Simulation summary

Formula	Theory	Remark	Calculated band gap (tail states included) [eV]
amorphous Si60Ta25La15 oxide	HSE06	a learned potential made the glass	5.396
amorphous Si85Sc9Ta6 oxynitride with 18% N	HSE06	a learned potential made the glass	3.861